Simulation summary

orthorhombic Ca2MgIn3Zn4 intermetallic (C222) by HSE06 (remark: doubtful) → energy of mixing ΔE_mix (reference states: CaMg2Zn2 and CaIn2Zn2, both in space group I4/mmm) -19.31 meV/atom